Within PET-OMat-S+D3(BJ) (machine-learned potential), VBr2 (P-3m1, #164) (remark: not the ground state) is found to have a unit-cell volume of 74.22 Å³ and a number of atoms in the cell of 3.
Within r2SCAN, Ti6WO3 (P6_3/mmc, #194) is found to have a unit cell volume (20 atoms) of 249.8 Å³ and a volume per atom of 12.49 Å³.
Within GFN1-xTB (tight binding), Ga4PAs2Sb (Amm2, #38) is found to have a unit cell volume of 396.7 Å³ and a number of formula units Z of 2.
Within rev-vdW-DF2, TaSi2C3 (Imm2) is found to have a unit cell volume of 138.8 Å³ and a number of atoms in the cell of 12.
Nb3In (Cmcm, #63) was studied in PET-OMat-S (machine-learned potential), where its conventional cell volume equals 305.6 Å³ and its number of formula units Z equals 4.
Mg2Zr3N5 (Immm) was studied in PBEsol, where its volume of the conventional unit cell equals 226.6 Å³ and its number of atoms in the cell equals 20.
Within r2SCAN, AlB2-type CrB2 (P6/mmm, #191) is found to have a unit cell volume (Z = 1) of 23.52 Å³.
MnPSe4 (P-1, #2) was studied in rVV10, where its volume of the unit cell (6 atoms) equals 130.7 Å³.
rock-salt TiN (Fm-3m) was studied in r2SCAN, where its unit cell volume (Z = 4) equals 75.84 Å³.
Within r2SCAN, LaPd2Si (Pnma) is found to have a volume of the unit cell of 307.2 Å³ and a number of formula units Z of 4.
Within PBEsol, InScN2 (Pmc2_1, #26) is found to have a volume of the conventional unit cell of 118.2 Å³, a number of formula units Z of 2 and a volume per atom of 14.78 Å³.
Ba4Zn5Bi (C2/m, #12) was studied in HSE06, where its unit cell volume equals 636.5 Å³, its number of formula units Z equals 2 and its volume per atom equals 31.82 Å³.
Within r2SCAN, K3Ho2ScO6 (C2/m, #12) is found to have a cell volume V (24 atoms) of 361.2 Å³.
Sn3Ge5 (P-43m) was studied in PBEsol, where its cell volume V (8 atoms) equals 216.8 Å³.
Within MACE-MPA-0+D3(BJ) (machine-learned potential), HfTiS4 (P-3m1, #164) is found to have a volume of the unit cell of 121.6 Å³ and a number of formula units Z of 1.
Within PBEsol, In4SbPBi2 (I-4, #82) is found to have a unit cell volume of 536.0 Å³ and a number of formula units Z of 2.
Within LDA, Sn3SeTe2 (P-3m1) is found to have a unit cell volume (Z = 1) of 175.8 Å³.
Within PET-OMat-S (machine-learned potential), Be2Mg2SeTe3 (R3m, #160) is found to have a cell volume V (hexagonal axes) of 637.8 Å³ and a number of formula units Z of 3.
ThPd6Hg (P4/mmm, #123) was studied in r2SCAN, where its unit cell volume (Z = 1) equals 138.6 Å³ and its volume per atom equals 17.32 Å³.
Ca2HfZrGe2O10 (P-1) was studied in SevenNet-0 (machine-learned potential) (remark: doubtful: the cells may differ in a second way, such as a distortion that only some of them made, so their differences needn't come from the stated change), where its volume of the conventional unit cell equals 218.2 Å³ and its number of atoms in the cell equals 16.
Within r2SCAN, NiVS2 (P2/c) is found to have a unit cell volume (8 atoms) of 118.0 Å³.
GeTe2 (Ibam, #72) was studied in r2SCAN+rVV10, where its volume of the conventional unit cell equals 414.7 Å³ and its number of atoms in the cell equals 12.
CoMnAsO6 (C2/c, #15) was studied in r2SCAN+U, where its volume of the unit cell equals 342.7 Å³, its number of formula units Z equals 4 and its volume per atom equals 9.520 Å³.
Within r2SCAN, LiTa2N3 (Pmmn, #59) is found to have a cell volume (24 atoms) of 242.4 Å³.